Computed values

HfBaN₂ (space group P4/nmm, no. 129), at 300 K
functional: r²SCAN
median mean free path of heat carriers: 14 nm
thermal-conductivity-weighted median phonon group velocity: 2.2 km/s
median heat-carrier lifetime: 7.7 ps

Sr₄SbAsO (space group I4mm, no. 107), at 300 K
functional: r2SCAN+rVV10
median mean free path of heat carriers: 24 nm
thermal-conductivity-weighted median phonon group velocity: 2.4 km/s
median heat-carrier lifetime: 8.5 ps

NiSn(BO3)2 (space group R-3), at 300 K
functional: r2SCAN+U
median mean free path of heat carriers: 66 nm
thermal-conductivity-weighted median phonon group velocity: 4.0 km/s
median heat-carrier lifetime: 15 ps

ScGa7N8 (space group Cm), at 600 K
functional: r²SCAN
median mean free path of heat carriers: 120 nm
thermal-conductivity-weighted median phonon group velocity: 3.7 km/s
median heat-carrier lifetime: 27 ps

GaCu₂LaSr₂O₇ (space group Ima2, no. 46), at 600 K
functional: r²SCAN
median mean free path of heat carriers: 5.1 nm
thermal-conductivity-weighted median phonon group velocity: 2.6 km/s
median heat-carrier lifetime: 2.3 ps

ThPbRb₂Se₄ (space group P2/m, no. 10), at 300 K
functional: r2SCAN+rVV10
median mean free path of heat carriers: 17 nm
thermal-conductivity-weighted median phonon group velocity: 1.5 km/s
median heat-carrier lifetime: 9.9 ps

Ca3MgSn2 (space group Ibam), at 600 K
functional: r²SCAN
median mean free path of heat carriers: 12 nm
thermal-conductivity-weighted median phonon group velocity: 2.4 km/s
median heat-carrier lifetime: 4.5 ps

Fe(SeO4)F (space group P-1), at 600 K
functional: r2SCAN+U
median mean free path of heat carriers: 7.1 nm
thermal-conductivity-weighted median phonon group velocity: 2.7 km/s
median heat-carrier lifetime: 2.6 ps

huntite-type NdGa₃B₄O₁₂, at 300 K
functional: r²SCAN
median mean free path of heat carriers: 13 nm
thermal-conductivity-weighted median phonon group velocity: 2.8 km/s
median heat-carrier lifetime: 4.3 ps

LaY3V4O16 (space group C222), at 300 K
functional: r²SCAN
median mean free path of heat carriers: 29 nm
thermal-conductivity-weighted median phonon group velocity: 3.5 km/s
median heat-carrier lifetime: 7.3 ps

SnIn₂CaTe₄ (space group P2/m, no. 10), at 300 K
functional: r2SCAN+rVV10
median mean free path of heat carriers: 6.2 nm
thermal-conductivity-weighted median phonon group velocity: 1.4 km/s
median heat-carrier lifetime: 3.9 ps

NaLuS2 (space group R-3m), at 600 K
functional: r²SCAN
median mean free path of heat carriers: 8.8 nm
thermal-conductivity-weighted median phonon group velocity: 2.2 km/s
median heat-carrier lifetime: 4.6 ps

AlCo₄CuSe₈ (space group F4̄3m, no. 216), at 300 K
functional: r²SCAN
median mean free path of heat carriers: 110 nm
thermal-conductivity-weighted median phonon group velocity: 2.7 km/s
median heat-carrier lifetime: 43 ps

FeSO4 (space group Pnma), at 300 K
functional: r2SCAN+U
median mean free path of heat carriers: 10 nm
thermal-conductivity-weighted median phonon group velocity: 3.0 km/s
median heat-carrier lifetime: 3.4 ps

CuMg2(AsO4)2 (space group P-1), at 300 K
functional: r²SCAN
median mean free path of heat carriers: 47 nm
thermal-conductivity-weighted median phonon group velocity: 3.0 km/s
median heat-carrier lifetime: 14 ps

GeSe2 (space group Fdd2), at 300 K
functional: r2SCAN+rVV10
median mean free path of heat carriers: 4.1 nm
thermal-conductivity-weighted median phonon group velocity: 1.1 km/s
median heat-carrier lifetime: 4.0 ps